Simulation summary

Compound & Symmetry & Method & Result \\
\hline
Al2SrP2 & P6_3/mmc & DFT-r2SCAN & me* (DOS) 1.5 mₑ; conduction-band effective DOS at 300 K 4.8e+19 cm⁻³; E_CB2 − E_CB1 0.00 eV; hole effective mass mp* 0.25 mₑ; mdh* 0.33 mₑ; VB effective density of states at 300 K 4.7e+18 cm⁻³ \\
ReNaKCl6 & P-31c & r2SCAN+rVV10 & me* (DOS) 11 mₑ; conduction-band effective DOS at 300 K 8.9e+20 cm⁻³; energy separation to the next conduction band of the same spin 0.00 eV; hole effective mass mp* 8.8 mₑ; mdh* 6.6 mₑ; VB effective density of states at 300 K 4.3e+20 cm⁻³ \\